r2SCAN's bands fitted to HSE06's (with spin-orbit coupling) predicts that Cu$_3$PSe$_3$S (Cm, no. 8) has an E$_g$ used (HSE06+SOC) of 1.45 eV.
r2SCAN's bands fitted to HSE06's (with spin-orbit coupling) predicts that La6TeO12 (R-3) (temperature: 900, bands: hse06, carriers: electrons, doping: 19) has an E$_g$ used (HSE06+SOC) of 4.57 eV.
r2SCAN's bands fitted to HSE06's (with spin-orbit coupling) gives Be$_3$As$_2$ (I$\bar{4}$2d, no. 122) (temperature: 300, bands: hse06, carriers: electrons, doping: 19) an E$_g$ used (HSE06+SOC) of 1.03 eV.
r2SCAN's bands fitted to HSE06's (with spin-orbit coupling) gives K$_2$Pd$_3$Se$_4$ (Fddd, no. 70) an E$_g$ used (HSE06+SOC) of 1.45 eV.
r2SCAN's bands fitted to HSE06's (with spin-orbit coupling) predicts that ordered Mg$_{0.125}$Cd$_{0.875}$Te$_2$ (P$\bar{1}$, no. 2) has an E$_g$ used (HSE06+SOC) of 1.01 eV.